Calculations on Ge5Se6 in C2/m with r²SCAN yield a total spin moment of 0.00 μB per formula unit.
With r²SCAN, we obtain for LaPt5 in P6/mmm a total spin moment of 0.00 μB per formula unit.